Calculated properties

GFN1-xTB (tight binding) predicts that InB4P5 in Cm, no. 8 has a unit cell volume (Z = 2) of 285.9 Å³ and a volume per atom of 14.30 Å³.
r2SCANh gives AuInGa14O24 in P1, no. 1 a unit cell volume of 436.0 Å³ and a number of formula units Z of 1.
PET-MAD-S 1.6 (machine-learned potential) predicts that Li2TaNbO6 in C2, no. 5 has a unit cell volume of 236.7 Å³, a number of formula units Z of 2 and a volume per atom of 11.83 Å³.
MACE-MPA-0 (machine-learned potential) predicts that Y3ScO6 in R3, no. 146 has a unit cell volume (hexagonal axes) of 423.4 Å³ and a number of atoms in the cell of 30.
PBE gives NdNi3Sn9 in R32, no. 155 a unit cell volume (hexagonal axes, Z = 6) of 1841 Å³ and a volume per atom of 23.60 Å³.
rev-vdW-DF2 predicts that InSeF in C2/m, no. 12 has a unit cell volume (Z = 4) of 261.0 Å³.
MACE-MPA-0 (machine-learned potential) predicts that SnGeSi2O8 in Immm, no. 71 has a unit cell volume of 229.5 Å³ and a number of atoms in the cell of 24.
r2SCAN predicts that Nb2Co12As7 in P-6, no. 174 has a unit cell volume (Z = 1) of 263.6 Å³.
PET-OMat-S+D3(BJ) (machine-learned potential) predicts that Cs2InBr2Cl3 in Fmm2, no. 42 has a unit cell volume (32 atoms) of 1224 Å³.
GFN1-xTB (tight binding) gives Nb3SnS7Se in P3m1 (remark: doubtful: it relaxed to a cell whose proportions differ from the given one's by over 8%) a unit cell volume of 198.9 Å³ and a number of formula units Z of 1.
PBE+D3(BJ) predicts that InS in Fm-3m, no. 225 has a unit cell volume (8 atoms) of 176.1 Å³.
r2SCAN predicts that LiNbO2 in P63/mmc has a unit cell volume (8 atoms) of 76.24 Å³.
PBE predicts that BeZnTe2 in P-4m2, no. 115 has a unit cell volume of 103.7 Å³ and a number of atoms in the cell of 4.
vdW-DF2 gives K4Pb2BiSb3 in Cm, no. 8 a unit cell volume (Z = 2) of 912.9 Å³.
HSE06+D3 gives ScSiTe3 in R-3, no. 148 a unit cell volume (hexagonal axes, Z = 6) of 846.3 Å³.
r2SCAN+SOC predicts that AlB3PNAs2 in Cm has a unit cell volume of 204.7 Å³ and a number of formula units Z of 2.
r2SCAN gives Heusler ZrRu2Sn a unit cell volume of 266.4 Å³ and a number of formula units Z of 4.
r2SCAN predicts that LiLaSb2 in P4/nmm has a unit cell volume (Z = 2) of 215.8 Å³.
PBEsol gives CoIrSi4 in R-3m, no. 166 a unit cell volume (hexagonal axes) of 248.9 Å³ and a number of formula units Z of 3.
LDA predicts that Nb6IrSn in Pm-3, no. 200 has a unit cell volume (8 atoms) of 136.5 Å³.
HSE06 predicts that TaPd2Ni in P4/mmm has a unit cell volume (Z = 1) of 57.11 Å³.
PBE predicts that Hf3TiN2 in Amm2, no. 38 has a unit cell volume of 176.6 Å³, a number of formula units Z of 2 and a volume per atom of 14.72 Å³.
HSEsol predicts that Ti4NiZn in P4/mmm, no. 123 has a unit cell volume of 89.04 Å³ and a number of atoms in the cell of 6.
PBE gives KNdTe2 in Fd-3m, no. 227 a unit cell volume (Z = 16) of 2417 Å³ and a volume per atom of 37.77 Å³.
r2SCAN+rVV10 predicts that Sr3Pt in Cmcm has a unit cell volume (Z = 4) of 598.4 Å³.
r2SCAN+rVV10 gives Co3In2P4 in Pm, no. 6 a unit cell volume (Z = 8) of 1092 Å³ and a volume per atom of 15.17 Å³.
PBEsol predicts that TaAuZn2 in Fm-3m, no. 225 has a unit cell volume (Z = 4) of 244.4 Å³ and a volume per atom of 15.28 Å³.
r2SCAN gives HfZr in P-6m2, no. 187 a unit cell volume of 45.84 Å³, a number of formula units Z of 1 and a volume per atom of 22.92 Å³.
r2SCAN predicts that Ag in Fm-3m has a unit cell volume (4 atoms) of 69.27 Å³.
PET-OMat-S (machine-learned potential) gives Pd4InBi in P-6m2, no. 187 a unit cell volume (6 atoms) of 108.4 Å³ and a volume per atom of 18.07 Å³.
LDA gives Cu in Fm-3m, no. 225 a unit cell volume of 43.41 Å³ and a number of atoms in the cell of 4.
PBEsol gives AuIn2SnBi in P3m1, no. 156 a unit cell volume (Z = 1) of 133.6 Å³.